| Formula | Case | Theory | Remark | Migration barrier (in all three dimensions) [eV] |
|---|---|---|---|---|
| zinc-blende boron monoarsenide | Sb(i) migration, 1+ charge state | r2SCAN | this method missed its lab check | 3.23 |